Calculations on Li on Sc's site in Cs2LiScCl6 (R-3m) (site 3a at 0 0 0) with r2SCAN+rVV10 with HSE06 band edges (remark: further charges may be stable) yield a (−/2−) level relative to the valence band maximum of 2.36 eV and a (−/2−) level's depth below the conduction band minimum of 3.06 eV.
Calculations on Tb incorporated on the Bi sublattice in thallium bismuth sulfide (TlBiS2) (R-3m) (at the allowed chemical potentials that minimize its formation energy) with r2SCAN+rVV10 with HSE06 band edges yield a defect formation energy E^f for a mid-gap Fermi level of -0.01 eV.
Calculations on AlB2-type yttrium disilicide with r2SCAN yield a per-atom electron population of the occupied Y(4d) states of 2.3, a centre of gravity of the occupied Y 4d states with respect to the Fermi energy of -2.98 eV, a per-atom electron population of the occupied Si(3p) states of 2.9 and a centre of gravity of the occupied Si 3p states with respect to the Fermi energy of -4.42 eV.
With r2SCAN+U, we obtain for Ba4YCo3O12 (barium yttrium cobalt oxide) (Cm) an incompressibility of 120 GPa.